monoclinic Sn2MnLu2(31-1) surface (C2/m) by r²SCAN → surface energy 1.0 J/m2
orthorhombic CuMo (Pmma) by HSE06 → density of states within about 0.2 eV of the Fermi level 0.515 states/eV per atom, mean Fermi velocity 5.144 10⁵ m/s
Zn (0001)/BN (110) (zinc blende type) interface by r2SCAN+rVV10 with HSE06 band edges → electron barrier 1.82 eV
monoclinic Zr2SrF10 (C2/c), holes by r2SCAN with spin–orbit coupling (remark: The holes are so heavy that they may hop rather than move in bands, which the calculation assumes) → Seebeck coefficient at 300 K (doping 1e+18 per cm³) 765 μV/K, Seebeck coefficient at 300 K (doping 1e+19 per cm³) 566 μV/K, Seebeck coefficient at 300 K (doping 1e+20 per cm³) 369 μV/K, Seebeck coefficient at 300 K (doping 1e+21 per cm³) 174 μV/K
trigonal BiMg2CaP (P3m1) by r2SCAN+rVV10 → elastic constant (C11) 93.6 GPa, elastic constant (C12) 35.2 GPa, elastic constant (C13) 25.7 GPa, elastic constant (C33) 84.6 GPa, elastic constant (C44) 38.3 GPa, elastic constant (C14) 0.8 GPa
orthorhombic TiCrYO5 (Pbam) by r2SCAN+U → rms displacement at 298 K (Ti, a) 0.057 Å, rms displacement at 298 K (Ti, b) 0.060 Å, rms displacement at 298 K (Ti, c) 0.057 Å, rms displacement at 298 K (O, a) 0.083 Å, rms displacement at 298 K (O, b) 0.078 Å, rms displacement at 298 K (O, c) 0.069 Å
hexagonal Zn2Mn (P6/mmm) by r²SCAN → field gradient Vzz (Mn) -3.01 ×10²¹ V/m², field gradient's asymmetry (Mn) 0.12, quadrupole coupling size (Mn) 24.1 MHz, highest NQR line (Mn) 7.19 MHz, field gradient Vzz (Zn) 5.05 ×10²¹ V/m², field gradient's asymmetry (Zn) 0.12
orthorhombic AlCa3Sb3 (Pnma) by HSE06 → calculated band gap 0.8 eV [lab value: band gap 0.65 eV]
junction between AlN and Al0.6875Ga0.3125N on AlN(0001) by HSE06 with spin–orbit coupling → electron barrier from the first layer into the second -0.562 eV, calculated first layer's gap 5.636 eV, calculated second layer's gap 4.797 eV
rhombohedral Ni17S18 (R-3m) by r²SCAN → mean Bader charge (Ni) 0.79 e, mean Bader charge (S) -0.75 e
rhombohedral Mg7Sr2 (R-3m) by r²SCAN → unscreened plasma energy of free electrons 3.94 eV, least unscreened plasma energy over polarisations 3.67 eV, lowest plasmon 9.76 eV, plasmonic quality −ε1/ε2 at 633 nm 1.2, sunlight absorbed by an opaque piece 24 %, daylight through a 10 nm film 33 %
orthorhombic Al2AgBa (Cmcm) by r²SCAN → wavelength (dip in reflectance) 540 nm, reflectance (dip in reflectance) 46 %
orthorhombic CrMoB2 (Amm2) by OFR2 → calculated band gap 0.0 eV
PrPt2B2C (I4/mmm) by r²SCAN → states at the Fermi level per eV per atom of its element (Pr 5d) 0.58, states at the Fermi level per eV per atom of its element (Pt 5d) 0.27, states at the Fermi level per eV per atom of its element (B 2p) 0.19, states at the Fermi level per eV per atom of its element (C 2p) 0.14
Cu2CdSiSe2S2 (Fmm2), at 600 K by r²SCAN → lattice thermal conductivity 1.5 W/(m K), isotopically pure lattice thermal conductivity 1.5 W/(m K), lattice thermal conductivity in 100 nm grains 1.0 W/(m K), lattice thermal diffusivity 0.78 mm²/s, isochoric heat capacity 1.95 MJ/(m³ K), heat capacity weighted anharmonic linewidth percent of frequency 6.9
tetragonal BiTl3Cl6 (P42/m), holes by r2SCAN with spin–orbit coupling → highest power factor over relaxation time (300 K) 8.4 ×10¹⁰ W/(m K² s), highest power factor over relaxation time (600 K) 16 ×10¹⁰ W/(m K² s), highest power factor over relaxation time (900 K) 19 ×10¹⁰ W/(m K² s)